Calculated properties

- Ni2Sn3 in P63/mmc: r²SCAN C11 169 GPa, C12 86.0 GPa, C13 68.2 GPa, C33 184 GPa, C44 65.4 GPa
- rhombohedral AgNO₃ in R3c: r²SCAN C11 64.2 GPa, C12 41.7 GPa, C13 21.7 GPa, C33 29.9 GPa, C44 6.0 GPa, C14 4.3 GPa
- C6H12CaO12Zn in C2/c: r2SCAN+rVV10 C11 37.3 GPa, C12 32.9 GPa, C13 14.8 GPa, C22 90.6 GPa, C23 19.6 GPa, C33 73.5 GPa
- monoclinic C₁₁H₁₆NO₅P in P2₁: r2SCAN+rVV10 C44 10.6 GPa, C55 5.1 GPa, C66 15.0 GPa, C15 -0.3 GPa, C25 0.5 GPa, C35 3.5 GPa
- tetragonal Sr₈SbAs₅ in I-4: r2SCAN+rVV10 C16 -4.8 GPa
- orthorhombic YCuGa₂ in Cmcm: r²SCAN C44 62.8 GPa, C55 50.7 GPa, C66 58.3 GPa
- orthorhombic HfTaN₃ in Pnma: r²SCAN C44 112 GPa, C55 121 GPa, C66 136 GPa
- monoclinic Ti₆CN in C2/m: r²SCAN (remark: elastically unstable) C44 34.7 GPa, C55 117 GPa, C66 62.1 GPa, C15 -13.7 GPa, C25 -24.2 GPa, C35 1.1 GPa
- orthorhombic Ca₅Sb₄ in Cmce: r2SCAN+rVV10 C11 80.0 GPa, C12 20.1 GPa, C13 19.9 GPa, C22 81.4 GPa, C23 30.4 GPa, C33 79.8 GPa
- Ca(IO3)2·H2O in P21/c: r²SCAN C11 74.5 GPa, C12 21.5 GPa, C13 24.2 GPa, C22 64.2 GPa, C23 15.8 GPa, C33 57.1 GPa
- tetragonal Sc₂RhIn₈ in P4/mmm: r²SCAN C11 126 GPa, C12 44.3 GPa, C13 52.4 GPa, C33 123 GPa, C44 27.8 GPa, C66 27.2 GPa
- orthorhombic CsCrI₃ in Pbcn: r2SCAN+U+rVV10 C44 1.1 GPa, C55 5.1 GPa, C66 10.4 GPa
- monoclinic La₂NiPdCu in P2₁/m: r²SCAN C11 83.5 GPa, C12 46.5 GPa, C13 35.3 GPa, C22 78.6 GPa, C23 56.6 GPa, C33 76.2 GPa
- monoclinic Nd₂MgSnO₆ in P2₁/c: r²SCAN C44 104 GPa, C55 84.6 GPa, C66 74.4 GPa, C15 1.5 GPa, C25 1.3 GPa, C35 -2.1 GPa
- rhombohedral Sc₄AgAu₃ in R-3m: r²SCAN C11 170 GPa, C12 84.1 GPa, C13 73.3 GPa, C33 173 GPa, C44 34.7 GPa, C14 -9.9 GPa
- triclinic Hf₂ON₂ in P1: r²SCAN C11 368 GPa, C12 152 GPa, C13 146 GPa, C22 374 GPa, C23 157 GPa, C33 374 GPa
- triclinic MgZn₄Ga₂ in P-1: r²SCAN C24 17.2 GPa, C25 2.6 GPa, C26 0.0 GPa, C34 12.2 GPa, C35 -0.5 GPa, C36 -1.2 GPa
- SrAg2SnSe4 in I222: r2SCAN+rVV10 and r2SCAN C11 92.2 GPa, C12 38.9 GPa, C13 30.9 GPa, C22 46.2 GPa, C23 28.3 GPa, C33 49.1 GPa
- monoclinic TaP₂O₇ in P2₁: r²SCAN C11 161 GPa, C12 69.8 GPa, C13 54.4 GPa, C22 112 GPa, C23 72.9 GPa, C33 81.7 GPa
- Ba3Er2O5Cl2 in I4/mmm: r²SCAN C11 147 GPa, C12 74.6 GPa, C13 37.1 GPa, C33 99.4 GPa, C44 26.2 GPa, C66 63.0 GPa
- triclinic Hf₇S₁₂ in P-1: r²SCAN C45 -0.7 GPa, C46 0.0 GPa, C56 -0.4 GPa
- rhombohedral Nb₃V₈Pt in R3m: r²SCAN C11 299 GPa, C12 148 GPa, C13 151 GPa, C33 303 GPa, C44 66.8 GPa, C14 0.3 GPa
- monoclinic La₄As₂PSe in P2/m: r2SCAN+rVV10 C11 131 GPa, C12 39.6 GPa, C13 54.2 GPa, C22 132 GPa, C23 54.6 GPa, C33 116 GPa
- rhombohedral Pt₂Bi₃ in R-3c: r2SCAN+rVV10 C11 141 GPa, C12 93.5 GPa, C13 71.9 GPa, C33 93.2 GPa, C44 16.4 GPa, C14 3.1 GPa
- Hf4C2BiSb in P-6m2: r²SCAN C11 207 GPa, C12 126 GPa, C13 95.5 GPa, C33 249 GPa, C44 94.3 GPa
- tetragonal WPd₄ in I4/m: r²SCAN C11 317 GPa, C12 165 GPa, C13 202 GPa, C33 310 GPa, C44 123 GPa, C66 92.8 GPa
- tetragonal Ba₂Au₂Al₆Si₃ in I4mm: r²SCAN C11 122 GPa, C12 47.1 GPa, C13 63.5 GPa, C33 12.7 GPa, C44 61.8 GPa, C66 44.6 GPa
- Y2FeSi4 in Amm2: r²SCAN C11 202 GPa, C12 39.0 GPa, C13 65.6 GPa, C22 190 GPa, C23 43.7 GPa, C33 101 GPa
- triclinic MnC₁₀O₂N₈H₈ in P-1: r2SCAN+rVV10 C44 11.0 GPa, C55 9.0 GPa, C66 7.7 GPa, C14 2.6 GPa, C15 1.2 GPa, C16 -6.3 GPa
- tetragonal Ca₂Pd₃ZnAl₄ in P-4m2: r²SCAN C11 114 GPa, C12 58.2 GPa, C13 83.3 GPa, C33 109 GPa, C44 21.7 GPa, C66 20.0 GPa
- hexagonal SrRhGa₃ in P6₃/mmc: r²SCAN C11 114 GPa, C12 59.6 GPa, C13 42.5 GPa, C33 162 GPa, C44 36.9 GPa
- monoclinic CaBiO₃ in P2₁/c: r²SCAN C44 56.2 GPa, C55 42.0 GPa, C66 63.2 GPa, C15 -5.3 GPa, C25 -16.2 GPa, C35 15.3 GPa